- As2 Ba2 Mn2 O1 (C2/m, #12): DFT (r2SCAN) vibrational entropy (50 K) 31.5 J/(mol K), vibrational entropy (100 K) 93.1 J/(mol K), vibrational entropy (200 K) 188.3 J/(mol K), vibrational entropy (298 K) 252.0 J/(mol K), vibrational entropy (600 K) 369.6 J/(mol K), vibrational entropy (1000 K) 457.8 J/(mol K)
- BaMnO2Se (Cmcm): DFT (r2SCAN) vibrational entropy (50 K) 18.0 J/(mol K), vibrational entropy (100 K) 49.5 J/(mol K), vibrational entropy (200 K) 101.5 J/(mol K), vibrational entropy (298 K) 140.5 J/(mol K), vibrational entropy (600 K) 219.0 J/(mol K), vibrational entropy (1000 K) 281.0 J/(mol K)
- ilmenite-type ZnTiO3 (R-3): DFT (r2SCAN) vibrational entropy (50 K) 4.5 J/(mol K), vibrational entropy (100 K) 19.5 J/(mol K), vibrational entropy (200 K) 57.5 J/(mol K), vibrational entropy (298 K) 92.0 J/(mol K), vibrational entropy (600 K) 166.5 J/(mol K), vibrational entropy (1000 K) 227.5 J/(mol K) [observed: standard entropy 95 J/(mol K) (298 K)]
- manganese orthogermanate (Mn<sub>2</sub>GeO<sub>4</sub>) (Pnma, #62): r2SCAN+U vibrational entropy (50 K) 8.4 J/(mol K), vibrational entropy (100 K) 35.7 J/(mol K), vibrational entropy (200 K) 95.2 J/(mol K), vibrational entropy (298 K) 144.9 J/(mol K), vibrational entropy (600 K) 250.6 J/(mol K), vibrational entropy (1000 K) 335.3 J/(mol K)
- Ca4 O5 Zn1 (I4, #79): DFT (r2SCAN) vibrational entropy (50 K) 11 J/(mol K), vibrational entropy (100 K) 48 J/(mol K), vibrational entropy (200 K) 140 J/(mol K), vibrational entropy (298 K) 217 J/(mol K), vibrational entropy (600 K) 375 J/(mol K), vibrational entropy (1000 K) 499 J/(mol K)
- quicklime (CaO) (P6<sub>3</sub>/mmc, #194): DFT (r2SCAN) vibrational entropy (50 K) 1.4 J/(mol K), vibrational entropy (100 K) 7.6 J/(mol K), vibrational entropy (200 K) 24.8 J/(mol K), vibrational entropy (298 K) 40.0 J/(mol K), vibrational entropy (600 K) 71.6 J/(mol K), vibrational entropy (1000 K) 96.2 J/(mol K) [observed: CaO (cubic, Fm-3m): standard entropy 38.1 J/(mol K) (298 K)]
- Ba1 C1 Cu1 F2 O3 (P6<sub>3</sub>/m, #176): DFT (r2SCAN) vibrational entropy (50 K) 16.8 J/(mol K), vibrational entropy (100 K) 56.0 J/(mol K), vibrational entropy (200 K) 128.0 J/(mol K), vibrational entropy (298 K) 182.4 J/(mol K), vibrational entropy (600 K) 295.2 J/(mol K), vibrational entropy (1000 K) 388.8 J/(mol K)
- Cu2Sc2O5 (Pna21): DFT (r2SCAN) vibrational entropy (50 K) 8.1 J/(mol K), vibrational entropy (100 K) 36.0 J/(mol K), vibrational entropy (200 K) 105.3 J/(mol K), vibrational entropy (298 K) 169.2 J/(mol K), vibrational entropy (600 K) 306.0 J/(mol K), vibrational entropy (1000 K) 415.8 J/(mol K)
- matlockite-type barium chloride fluoride (BaClF) (P4/nmm, #129): DFT (r2SCAN) vibrational entropy (50 K) 12.3 J/(mol K), vibrational entropy (100 K) 38.1 J/(mol K), vibrational entropy (200 K) 79.2 J/(mol K), vibrational entropy (298 K) 106.8 J/(mol K), vibrational entropy (600 K) 157.5 J/(mol K), vibrational entropy (1000 K) 195.6 J/(mol K)
- Ag1 Nb1 S3 (Cmcm, #63): DFT (r2SCAN) vibrational entropy (50 K) 22.0 J/(mol K), vibrational entropy (100 K) 51.5 J/(mol K), vibrational entropy (200 K) 107.5 J/(mol K), vibrational entropy (298 K) 150.0 J/(mol K), vibrational entropy (600 K) 232.0 J/(mol K), vibrational entropy (1000 K) 294.5 J/(mol K)
- Y2PtSi3 (P6/mmm): DFT (r2SCAN) vibrational entropy (50 K) 15.6 J/(mol K), vibrational entropy (100 K) 55.8 J/(mol K), vibrational entropy (200 K) 126.6 J/(mol K), vibrational entropy (298 K) 177.0 J/(mol K), vibrational entropy (600 K) 275.4 J/(mol K), vibrational entropy (1000 K) 350.4 J/(mol K)
- YMnAlO5 (Pbam): r2SCAN+U vibrational entropy (50 K) 3.2 J/(mol K), vibrational entropy (100 K) 18.4 J/(mol K), vibrational entropy (200 K) 65.6 J/(mol K), vibrational entropy (298 K) 113.6 J/(mol K), vibrational entropy (600 K) 228.0 J/(mol K), vibrational entropy (1000 K) 323.2 J/(mol K)
- Cs1 F3 Fe1 (C2/c, #15): r2SCAN+U vibrational entropy (50 K) 16.5 J/(mol K), vibrational entropy (100 K) 51.5 J/(mol K), vibrational entropy (200 K) 112.0 J/(mol K), vibrational entropy (298 K) 155.5 J/(mol K), vibrational entropy (600 K) 238.5 J/(mol K), vibrational entropy (1000 K) 301.0 J/(mol K)
- UBr2Cl2 (C2/m): r2SCAN+rVV10 vibrational entropy (50 K) 45.0 J/(mol K), vibrational entropy (100 K) 96.5 J/(mol K), vibrational entropy (200 K) 169.0 J/(mol K), vibrational entropy (298 K) 215.5 J/(mol K), vibrational entropy (600 K) 300.5 J/(mol K), vibrational entropy (1000 K) 364.0 J/(mol K)
- AlRuO4 (P21/c): DFT (r2SCAN) vibrational entropy (50 K) 1.8 J/(mol K), vibrational entropy (100 K) 11.4 J/(mol K), vibrational entropy (200 K) 45.6 J/(mol K), vibrational entropy (298 K) 81.0 J/(mol K), vibrational entropy (600 K) 166.2 J/(mol K), vibrational entropy (1000 K) 237.6 J/(mol K)
- BaMn(PO4)2 (P-3): r2SCAN+U vibrational entropy (50 K) 14 J/(mol K), vibrational entropy (100 K) 52 J/(mol K), vibrational entropy (200 K) 131 J/(mol K), vibrational entropy (298 K) 200 J/(mol K), vibrational entropy (600 K) 362 J/(mol K), vibrational entropy (1000 K) 502 J/(mol K)
- Ni2 O7 P1 V1 (Cm, #8): r2SCAN+U vibrational entropy (50 K) 10 J/(mol K), vibrational entropy (100 K) 44 J/(mol K), vibrational entropy (200 K) 122 J/(mol K), vibrational entropy (298 K) 190 J/(mol K), vibrational entropy (600 K) 344 J/(mol K), vibrational entropy (1000 K) 473 J/(mol K)
- lead monoxide (PbO) (Pnma, #62): r2SCAN+rVV10 vibrational entropy (50 K) 12.8 J/(mol K), vibrational entropy (100 K) 28.4 J/(mol K), vibrational entropy (200 K) 52.0 J/(mol K), vibrational entropy (298 K) 69.0 J/(mol K), vibrational entropy (600 K) 101.8 J/(mol K), vibrational entropy (1000 K) 126.8 J/(mol K) [observed: PbO (phase not stated): standard entropy 68.7 J/(mol K) (298.15 K)]
- Mn2 S6 Te1 (C2/m, #12): r2SCAN+rVV10 vibrational entropy (50 K) 20.7 J/(mol K), vibrational entropy (100 K) 68.4 J/(mol K), vibrational entropy (200 K) 170.1 J/(mol K), vibrational entropy (298 K) 246.6 J/(mol K), vibrational entropy (600 K) 395.1 J/(mol K), vibrational entropy (1000 K) 508.5 J/(mol K)
- Ir1 O6 Pt2 (C2/m, #12): r2SCAN+rVV10 vibrational entropy (50 K) 12.6 J/(mol K), vibrational entropy (100 K) 37.8 J/(mol K), vibrational entropy (200 K) 93.6 J/(mol K), vibrational entropy (298 K) 148.5 J/(mol K), vibrational entropy (600 K) 277.2 J/(mol K), vibrational entropy (1000 K) 385.2 J/(mol K)
- lithium iron arsenide (LiFeAs) (P4/nmm, #129): DFT (r2SCAN) vibrational entropy (50 K) 5.7 J/(mol K), vibrational entropy (100 K) 23.1 J/(mol K), vibrational entropy (200 K) 58.5 J/(mol K), vibrational entropy (298 K) 84.3 J/(mol K), vibrational entropy (600 K) 134.1 J/(mol K), vibrational entropy (1000 K) 171.9 J/(mol K)
- Ag2ZnIn2S5 (Cm): DFT (r2SCAN) vibrational entropy (50 K) 67 J/(mol K), vibrational entropy (100 K) 148 J/(mol K), vibrational entropy (200 K) 274 J/(mol K), vibrational entropy (298 K) 363 J/(mol K), vibrational entropy (600 K) 529 J/(mol K), vibrational entropy (1000 K) 655 J/(mol K)
- ordered Ba<sub>1.5</sub>Sr<sub>0.5</sub>Si (Pmc2<sub>1</sub>, #26): DFT (r2SCAN) vibrational entropy (50 K) 28.2 J/(mol K), vibrational entropy (100 K) 63.0 J/(mol K), vibrational entropy (200 K) 108.9 J/(mol K), vibrational entropy (298 K) 137.4 J/(mol K), vibrational entropy (600 K) 189.0 J/(mol K), vibrational entropy (1000 K) 227.1 J/(mol K)
- Cl1 Eu1 O3 Se1 (Pnma, #62): DFT (r2SCAN) vibrational entropy (50 K) 23.4 J/(mol K), vibrational entropy (100 K) 62.4 J/(mol K), vibrational entropy (200 K) 124.8 J/(mol K), vibrational entropy (298 K) 170.4 J/(mol K), vibrational entropy (600 K) 263.4 J/(mol K), vibrational entropy (1000 K) 337.2 J/(mol K)